First-principles data

Formula, Space group, Case, Method, Lattice thermal conductivity within one 100 nm grain (a) [W/(m K)], Lattice thermal conductivity within one 100 nm grain (b) [W/(m K)], Lattice thermal conductivity within one 100 nm grain (c) [W/(m K)]
olivine-type GaYCaO4, "Pnma, #62", calculated at 600 K, r2SCAN, 2.9, 4.2, 3.5
BaSrMgAs2, Cmc21, at 600 K, r2SCAN+rVV10, 1.1, 0.56, 0.89
copper magnesium oxide CuMgO2, "Cmme, #67", calculated at 300 K, r2SCAN, 12, 11, 10
W3MoTe2Se6, P-6m2, at 300 K, r2SCAN+rVV10, 19, 19, 0.29
YF3 (yttrium(III) fluoride), "Cmcm, #63", calculated at 600 K, r2SCAN, 3.0, 2.4, 3.0
potassium cobalt oxide KCoO2, "P4/nmm, #129", calculated at 600 K, r2SCAN+U, 4.2, 4.2, 1.9
barium strontium arsenide BaSr2As4, "Fdd2, #43", calculated at 600 K, r2SCAN+rVV10, 0.65, 0.68, 0.58
Na2Pt(OH)6 (disodium hexahydroxoplatinate), "P-3, #147", calculated at 300 K, r2SCAN+rVV10, 2.6, 2.6, 2.7
pabstite (SnBaSi3O9), -, calculated at 300 K, r2SCAN, 1.9, 1.9, 3.3
AuFrSiS3, "C2/m, #12", calculated at 600 K, r2SCAN+rVV10, 0.34, 0.34, 0.55
CuHo3GeS7, "P6_3, #173", calculated at 600 K, r2SCAN, 0.82, 0.82, 0.91
CaCuGeO4·H2O, "P2_1/c, #14", calculated at 600 K, r2SCAN, 2.3, 2.3, 2.4
magnesium nickel titanium oxide MgNiTi2O6, "R3, #146", calculated at 600 K, r2SCAN+U, 4.1, 4.1, 3.9
magnesium cadmium telluride Mg2CdTe3, "Cc, #9", calculated at 300 K, r2SCAN+rVV10, 2.0, 1.8, 2.1
ZnCrO4 (zinc chromate(VI)), "Cmcm, #63", calculated at 600 K, r2SCAN, 2.8, 1.9, 1.8
AlGaTeO6, "P4_2nm, #102", calculated at 600 K, r2SCAN, 7.1, 7.1, 6.9
MnCu2SiTe4, "I-42m, #121", calculated at 600 K, r2SCAN+rVV10, 1.8, 1.8, 1.4
SrHfN2, P4/nmm, at 600 K, r2SCAN, 3.0, 3.0, 2.3
Ba2Bi2S5, C2/m, at 300 K, r2SCAN+rVV10, 0.92, 1.1, 0.97
MnSeO4, Cmcm, at 600 K, r2SCAN+U, 2.5, 1.6, 2.0
Au2SeS, Cm, at 300 K, r2SCAN+rVV10, 1.6, 11, 5.3
InCoTeO6, "P312, #149", calculated at 300 K, r2SCAN+U, 11, 11, 9.3
cesium gold titanium telluride Cs2Au2TiTe4, "C222, #21", calculated at 300 K, r2SCAN+rVV10, 0.36, 0.30, 0.35
BaTi2O5, C2, at 300 K, r2SCAN, 2.0, 2.6, 1.9
CrSeO3F, "P-1, #2", calculated at 300 K, r2SCAN+U, 5.6, 5.9, 5.8
Zn2MnPd2O8, C2/m, at 600 K, r2SCAN, 2.1, 4.9, 4.4
platinum tin sulfide PtSn3S8, "R-3m, #166", calculated at 600 K, r2SCAN+rVV10, 6.1, 6.1, 0.62
MnTiO4, P21/c, at 600 K, r2SCAN+U, 5.2, 4.7, 5.8
RuZnTeO6, "P4_2nm, #102", calculated at 600 K, r2SCAN, 5.4, 5.4, 5.9
Mn2ScInO6, R3, at 600 K, r2SCAN+U, 3.0, 3.0, 3.0
bismuth aluminum rhodium oxide BiAlRhO6, "P-31c, #163", calculated at 600 K, r2SCAN, 4.0, 4.0, 3.9
Sc2O5Se, "P2_1/c, #14", calculated at 600 K, r2SCAN, 1.8, 2.0, 1.8